First-principles data

Crystal	Symmetry	Case	Functional	Remark	Result	experimental value
SbB3O6(20-1) surface	C2, no. 5	-	DFT (r2SCAN)	-	surface formation energy 0.59 J m-2	-
ZrOSe	P4/nmm, no. 129	-	DFT (r2SCAN)	-	lowest zone-center optical phonon frequency (negative if imaginary) 147.0 1/cm; κ_l,avg (300 K) 11.87 W/m-K; phonon thermal conductivity perpendicular to the c-axis at 300 K 13.69 W/m-K; κ_L along the c axis at 300 K 8.223 W/m-K; average lattice thermal conductivity of the isotopically pure crystal at 300 K 12.58 W/m-K	-
Cu2SrGeS4	I-42m, no. 121	-	SOGGA11	-	formation enthalpy -0.62 eV/atom	-
RbBe2Br5	C2, no. 5	-	hybrid DFT (HSE06)	-	calculated bandgap 6.07 eV	-
MgMnBr6	P-31m, no. 162	-	r2SCAN+U+rVV10	-	Curie temperature 37 K; magnetic transition temperature from mean-field theory (MFT) 49 K; Weiss temperature 49 K; spin wave (SW) bandwidth W_SW 13 meV; spin-wave exchange stiffness D 61 meV Å²; exchange stiffness parameter 0.32 pJ/m	-
rhombohedral KHoS2(10-14) on tetragonal AgInSe2(110)	-	-	r2SCAN+rVV10 with HSE06 band edges	4f levels left out	valence-band offset (KHoS2 minus AgInSe2) -1.06 eV; conduction-band offset (KHoS2 minus AgInSe2) 1.24 eV	-
ceria (CeO2)	Fm-3m	(110) surface, ending in half a plane of CeO2 over CeO2, from the bulk band edges	hybrid DFT (HSE06)	-	surface electron affinity 3.02 eV	CeO2 (Fm-3m): surface electron affinity 4 eV (from conduction band minimum versus vacuum)
SrMo2O4(AsO4)2	P2_1/c, no. 14	calculated at 300 K	DFT (r2SCAN)	-	phonon frequency at 50% of cumulative κ_lat (grain size 100 nm) 74 1/cm; phonon frequency at 90% of cumulative κ_lat (grain size 100 nm) 317 1/cm	-
SrCuGe	P-6m2, no. 187	-	DFT (r2SCAN)	-	absolute value of eQV_zz/h at the copper nucleus 21.4 MHz; highest-frequency Cu NQR line 10.7 MHz; principal EFG component V_zz at the Ge site -1.95 ×10²¹ V/m²; EFG asymmetry parameter η at the Ge site 0.00; absolute value of eQV_zz/h at the germanium nucleus 9.23 MHz; highest-frequency Ge NQR line 1.54 MHz	-
MnGa2SeS3	P1, no. 1	calculated at 300 K	DFT (r2SCAN)	-	lattice thermal conductivity κ_L 9.2 W/m-K; isotopically pure lattice thermal conductivity 9.4 W/m-K; lattice thermal conductivity at a grain size of 100 nm 4.3 W/m-K; thermal diffusivity due to phonons 5.5 mm²/s; heat capacity at constant volume (C_v) 1.66 MJ/(m³ K); heat-capacity-weighted anharmonic phonon linewidth as a percentage of frequency 1.1	-
CsCoRe2O8	C2/m	-	r2SCAN+U	-	formation enthalpy -1.85 eV/atom	-
CuZn2In	P21/m	-	DFT (r2SCAN)	-	formation enthalpy 0.02 eV/atom	-
SnB2O3F2	P31m, no. 157	nitrogen on the oxygen site (NO)	hybrid DFT (HSE06)	-	(0/-) defect level above the top of the valence band 1.47 eV; (0/-) defect level below the bottom of the conduction band 4.33 eV	-
BeCdSeTe	P-4m2, no. 115	-	PET-OMat-S (machine-learned potential)	-	formation enthalpy -0.48 eV/atom	-
HfSn2O6	P-31m, no. 162	-	DFT (r2SCAN)	-	calculated smallest valence-to-conduction band gap at the same k-point 3.658 eV	-
Sr3Sc4O9	R3, no. 146	-	hybrid DFT (HSE06)	-	calculated bandgap 5.07 eV	-